Computed values

formula, space group, theory, result
Hf3ZrCN3, Pmm2, optB88-vdW, volume of the unit cell 96.06 Å³; number of formula units Z 1
CoErSi, Pnma, DFT-r2SCAN, volume of the unit cell 194.5 Å³; number of formula units Z 4
CdF6Sn, P312, vdW-DF2, cell volume V 124.7 Å³; number of formula units Z 1; volume per atom 15.59 Å³
Gd3O12Sc4Y, Pm, DFT-r2SCAN, unit cell volume 249.0 Å³; number of formula units Z 1
Ir6RhTi, Fm-3m, revTPSS, volume of the unit cell (Z = 4) 449.3 Å³
ScPdGaAl4, P4/mmm, DFT-r2SCAN, cell volume V (Z = 1) 119.2 Å³
rhombohedral moly disulfide, -, r²SCAN+D4, "volume of the unit cell (hexagonal axes, Z = 3) 163.1 Å³"
Ca2Ti2O5Br2, I4/mmm, r²SCAN+rVV10, volume of the conventional unit cell 367.6 Å³; number of atoms in the cell 22
AgF6FeLi, Pc, DFT-r2SCAN, unit cell volume (18 atoms) 219.1 Å³; volume per atom 12.17 Å³
ordered Sr0.5Ca0.5O, P4/mmm, r²SCAN+D4, unit-cell volume (4 atoms) 61.95 Å³
BaFe2O14P4, P-1, r²SCAN+U, volume of the unit cell 283.9 Å³; number of atoms in the cell 21; volume per atom 13.52 Å³
Mg2N3Nb, Cmcm, DFT-r2SCAN, unit-cell volume (Z = 8) 501.1 Å³; volume per atom 10.44 Å³
CdGdHgPt, F-43m, SevenNet-l3i5 (machine-learned potential), unit cell volume 354.8 Å³; number of atoms in the cell 16
Ga3P2Sb, P3m1, vdW-DF2, conventional cell volume (Z = 1) 157.2 Å³
B2 IrAl, Pm-3m, PW91, cell volume V 27.62 Å³; number of atoms in the cell 2; volume per atom 13.81 Å³
Ge4SSe3, Pm-3m, MACE-MPA-0 (machine-learned potential), unit cell volume 177.2 Å³; number of formula units Z 1